[PET-MAD-S 1.6 (machine-learned potential)] Cl6In2PbZn (R3): cell volume V (hexagonal axes, Z = 3) = 854.4 Å³
[DFT (PBEsol)] HfPd2CoSi4 (Pm): cell volume V = 114.2 Å³, number of atoms in the cell = 8
[DFT (PBEsol)] luzonite-type As4Ga3In: cell volume V = 191.8 Å³, number of atoms in the cell = 8
[HSE06 hybrid DFT] Bi2Cs2Pd (Cmcm): cell volume V (Z = 4) = 848.5 Å³
[r2SCAN+rVV10] dialuminum trisulfide (Cc): cell volume V = 427.0 Å³, number of formula units Z = 4, volume per atom = 21.35 Å³
[r2SCAN+rVV10] calcium dihydroxide-II: cell volume V (20 atoms) = 186.0 Å³
[r2SCAN+rVV10] NbNI (P4/nmm): cell volume V = 121.4 Å³, number of formula units Z = 2
[r2SCAN meta-GGA] Hf5P10U4 (C2/m): cell volume V = 786.6 Å³, number of formula units Z = 2
[PET-OMat-S (machine-learned potential)] Al4Au8CaSr3 (Imm2): cell volume V = 761.3 Å³, number of formula units Z = 2
[WC] CuPtSn2 (P-3m1): cell volume V (4 atoms) = 78.26 Å³
[DFT (PBE)] hafnium(IV) silicate (P21/c): cell volume V = 123.8 Å³, number of formula units Z = 2
[r2SCAN+rVV10] AlP4Si3Tl (Cm): cell volume V = 384.1 Å³, number of atoms in the cell = 18, volume per atom = 21.34 Å³
[r2SCAN meta-GGA] beta-lithium aluminium oxide: cell volume V = 161.0 Å³, number of formula units Z = 4
[DFT (PBEsol)] CoNiSi4 (P4/mmm): cell volume V (6 atoms) = 75.85 Å³
[DFT (PBE)] O8Si3W (Cmmm): cell volume V (24 atoms) = 214.6 Å³
[r2SCAN meta-GGA] CoGa6La2 (Fm-3m): cell volume V = 700.9 Å³, number of atoms in the cell = 36
[r2SCAN meta-GGA] V2RuIrRh8 (C2/m): cell volume V = 326.0 Å³, number of formula units Z = 2
[r2SCAN+rVV10] LiSe2Y (R-3m): cell volume V (hexagonal axes, 12 atoms) = 273.8 Å³, volume per atom = 22.82 Å³
[r2SCAN meta-GGA] GaW3 (P4/nmm): cell volume V (Z = 2) = 124.6 Å³
[vdW-DF2] AgAl6MgZn4 (C2/m): cell volume V (Z = 2) = 432.4 Å³
[CHGNet 0.3.0 (machine-learned potential)] cobalt monoaluminide (R-3m): cell volume V (hexagonal axes) = 156.6 Å³, number of atoms in the cell = 12
[r2SCAN+rVV10] Ca2NNa5 (P-3m1): cell volume V = 249.7 Å³, number of atoms in the cell = 8
[SevenNet-0 (machine-learned potential)] Al4Co (R-3m): cell volume V (hexagonal axes) = 224.5 Å³, number of formula units Z = 3
[r2SCAN+D3(BJ)] KO4Sr2Tl3 (Cm): cell volume V = 412.5 Å³, number of formula units Z = 2